S5SeZn6 [C2/m, #12]; LDA (remark: doubtful: it includes the strain energy of another functional's geometry); heat of formation: -0.57 eV per atom
Fm-3m VN(100) on P42/n Ag4SiO4(111); r2SCAN+rVV10 (remark: this method failed a lab check: work of separation); separation work: 1.41 J/m²
Sr6Ag3AlSn2 [C2], -1% uniaxial strain along [001]; SevenNet-0 (machine-learned potential); lowest Γ-point phonon frequency excluding acoustic modes (imaginary reported as negative): 45.42 cm^-1
Br6KNaPb2 [R3, #146]; r2SCAN+rVV10; volume: 35.1 Å³ per atom